compound  symmetry  theory  result
V<sub>3</sub>GaN  Cmcm, no. 63  r2SCAN  volume of the unit cell 235.6 Å³; number of formula units Z 4
Nb2Ni  Fmmm  rVV10  unit-cell volume (12 atoms) 191.2 Å³
MgZnGa2  Pnma  r2SCAN  volume of the unit cell (16 atoms) 276.2 Å³
tantalum nitride  P6<sub>3</sub>mc, no. 186  PBE+SOC  unit cell volume (4 atoms) 52.46 Å³; volume per atom 13.12 Å³
T′-phase lanthanum cuprate  -  AM05  unit-cell volume 197.0 Å³; number of formula units Z 2; volume per atom 14.07 Å³
Ru<sub>2</sub>RhNiAl<sub>4</sub>  P4mm, no. 99  mBEEF  unit-cell volume (8 atoms) 101.9 Å³
L12 YIn<sub>3</sub>  -  PET-OMAD-S (machine-learned potential)  unit-cell volume 95.01 Å³; number of formula units Z 1; volume per atom 23.75 Å³
WIrO4  P-421m  PBEsol  volume of the unit cell (Z = 2) 132.5 Å³
tin(IV) bromide  P-43m, no. 215  r2SCAN+D3(BJ)  cell volume V 182.2 Å³; number of formula units Z 1
Hf<sub>2</sub>NbRh<sub>6</sub>Zn<sub>3</sub>  Immm, no. 71  r2SCAN  unit cell volume (Z = 2) 358.4 Å³; volume per atom 14.93 Å³
BeZn<sub>2</sub>Te<sub>3</sub>  Imm2, no. 44  PET-MAD-S 1.6 (machine-learned potential)  cell volume V (12 atoms) 317.8 Å³
ScMo<sub>2</sub>Al<sub>2</sub>In<sub>2</sub>  Imm2, no. 44  HSE06  unit cell volume 254.2 Å³; number of atoms in the cell 14; volume per atom 18.16 Å³
Ta2O5  Pmmn  SevenNet-0 (machine-learned potential)  unit cell volume (Z = 2) 198.2 Å³
ScMn<sub>2</sub>Ga<sub>5</sub>  I4/mmm, no. 139  r2SCAN+rVV10  volume of the conventional unit cell 245.1 Å³; number of atoms in the cell 16
CsLiCl<sub>2</sub>  P4/nmm, no. 129  r2SCAN+rVV10  unit cell volume 221.3 Å³; number of formula units Z 2; volume per atom 27.66 Å³
K4Cl3Br  Pmmm  PET-MAD-S 1.6 (machine-learned potential)  volume of the conventional unit cell 223.9 Å³; number of formula units Z 1